Q: What does HSE06+D3(BJ) give for Ti2SiSbTe2 (P-4m2, no. 115)?
A: The cell volume V (Z = 1) is 113.9 Å³.

Task: estimate the r2SCAN result for Al<sub>3</sub>Co<sub>2</sub>Mn (P4/mmm) (remark: doubtful).
Answer: volume of the unit cell (6 atoms) 72.25 Å³

Q: What does PBEsol give for Ni<sub>2</sub>RhSc (P4/mmm)?
A: The conventional cell volume is 52.09 Å³, the number of formula units Z is 1 and the volume per atom is 13.02 Å³.

Task: estimate the r2SCAN result for SnLaPb<sub>2</sub>NaSe<sub>5</sub> (Cm).
Answer: volume of the unit cell 580.2 Å³, number of atoms in the cell 20 and volume per atom 29.01 Å³

Task: estimate the r2SCAN result for LiLa3GeS7 (P63).
Answer: cell volume V (Z = 2) 547.4 Å³

Q: What does PBEsol give for MgNi3C (Pm-3m)?
A: The conventional cell volume (Z = 1) is 53.65 Å³.

Q: What does vdW-DF2 give for kosmochlor (CrNaSi<sub>2</sub>O<sub>6</sub>)?
A: The unit cell volume is 445.2 Å³ and the number of atoms in the cell is 40.

Task: estimate the BLYP result for cubic thallium(III) oxide.
Answer: unit cell volume (Z = 16) 1303 Å³